DFT results

Within r2SCAN, schafarzikite-type MgSb2O4 is found to have an electronic permittivity of 4.20, a lowest optical vibration at Γ of 57 cm⁻¹, a highest vibration at Γ, with the longitudinal shift of 751 cm⁻¹ and a mean frequency of the polar vibrations of 171 cm⁻¹.